DFT results

formula, theory, volume of the unit cell [Å³], number of atoms in the cell
Li₄Be₃P₃O₁₂Br sodalite, DFT (r2SCAN), 525.8, 46